First-principles data

Q: What does r2SCAN meta-GGA give for CaNaPbTl (F-43m)?
A: The energy above the ground-state hull is 0.0 meV per atom, the cohesive energy is 2.44 eV/atom, the DOS at the Fermi level is 0.016 per eV per atom, the bare Sommerfeld coefficient is 0.16 mJ/(mol K²), the density is 6.95 g/cm^3 and the SOC-corrected formation energy is -0.454 eV/atom.

Q: What does r2SCAN meta-GGA give for MgPd15Bi4 (P4/mmm)?
A: The energy above the ground-state hull is 10 meV per atom, the cohesive energy is 3.90 eV/atom, the DOS at the Fermi level is 0.42 per eV per atom, the bare Sommerfeld coefficient is 20.0 mJ/(mol K²), the density is 12.12 g/cm^3 and the SOC-corrected formation energy is -0.241 eV/atom.

Task: estimate the r2SCAN meta-GGA result for Mg3NiRh2Sn3 (P-62m).
Answer: energy above the ground-state hull 46 meV per atom, cohesive energy 3.77 eV/atom, DOS at the Fermi level 0.37 per eV per atom, bare Sommerfeld coefficient 7.83 mJ/(mol K²), density 7.29 g/cm^3 and SOC-corrected formation energy -0.388 eV/atom

Task: estimate the r2SCAN meta-GGA result for BaCuMgSe3 (Cmcm).
Answer: energy above the ground-state hull 71 meV per atom, cohesive energy 3.83 eV/atom, DOS at the Fermi level 0.66 per eV per atom, bare Sommerfeld coefficient 9.42 mJ/(mol K²) and density 5.27 g/cm^3

Task: estimate the r2SCAN meta-GGA result for Ca4Au2N (I4/mmm).
Answer: energy above the ground-state hull 45 meV per atom, cohesive energy 3.68 eV/atom, DOS at the Fermi level 0.32 per eV per atom, bare Sommerfeld coefficient 5.25 mJ/(mol K²), density 5.58 g/cm^3 and SOC-corrected formation energy -0.829 eV/atom

Q: What does r2SCAN meta-GGA give for RuNb3S6 (P6322)?
A: The energy above the ground-state hull is 0.0 meV per atom, the cohesive energy is 5.52 eV/atom, the DOS at the Fermi level is 0.26 per eV per atom, the bare Sommerfeld coefficient is 6.0 mJ/(mol K²) and the density is 5.49 g/cm^3.

Q: What does r2SCAN meta-GGA give for Ru5V4Zn (P4/mmm)?
A: The energy above the ground-state hull is 19 meV per atom, the cohesive energy is 5.51 eV/atom, the DOS at the Fermi level is 0.73 per eV per atom, the bare Sommerfeld coefficient is 17.2 mJ/(mol K²) and the density is 9.61 g/cm^3.

Task: estimate the r2SCAN meta-GGA result for La2Ni7Al12 (P-6).
Answer: energy above the ground-state hull 70 meV per atom, cohesive energy 4.56 eV/atom, DOS at the Fermi level 0.31 per eV per atom, bare Sommerfeld coefficient 15.3 mJ/(mol K²) and density 5.22 g/cm^3

Task: estimate the r2SCAN meta-GGA result for Y6ScZn2 (C2/m).
Answer: energy above the ground-state hull 67 meV per atom, cohesive energy 3.64 eV/atom, DOS at the Fermi level 0.84 per eV per atom, bare Sommerfeld coefficient 17.73 mJ/(mol K²) and density 4.77 g/cm^3

Task: estimate the r²SCAN+rVV10 result for P2TeY4 (R-3m).
Answer: energy above the ground-state hull 62 meV per atom, cohesive energy 5.40 eV/atom, DOS at the Fermi level 0.41 per eV per atom, bare Sommerfeld coefficient 6.79 mJ/(mol K²), density 4.86 g/cm^3 and SOC-corrected formation energy -1.543 eV/atom

Task: estimate the r2SCAN meta-GGA result for Al2BaZn9 (I41/amd).
Answer: energy above the ground-state hull 44 meV per atom, cohesive energy 2.04 eV/atom, DOS at the Fermi level 0.29 per eV per atom, bare Sommerfeld coefficient 8.3 mJ/(mol K²) and density 6.35 g/cm^3

Task: estimate the r2SCAN meta-GGA result for Cu2La3Zn9 (Immm).
Answer: energy above the ground-state hull 45 meV per atom, cohesive energy 2.65 eV/atom, DOS at the Fermi level 0.53 per eV per atom, bare Sommerfeld coefficient 17.4 mJ/(mol K²) and density 7.17 g/cm^3